Computed values

TaAgO<sub>3</sub> (space group No. 62), T/K = 300 / r²SCAN / ρc_v: 2.82 MJ/(m³ K) / percentage ratio of third-order to harmonic forces under classical thermal sampling: 16
SrHf<sub>4</sub>P<sub>6</sub>O<sub>24</sub> (space group No. 148), T/K = 300 / r²SCAN / ρc_v: 1.88 MJ/(m³ K)
HfTaP<sub>3</sub>O<sub>12</sub> (space group No. 161), T/K = 300 / r²SCAN / ρc_v: 1.82 MJ/(m³ K)
FeMgP<sub>4</sub>O<sub>12</sub> (space group No. 15), T/K = 300 / r²SCAN+U / ρc_v: 2.18 MJ/(m³ K)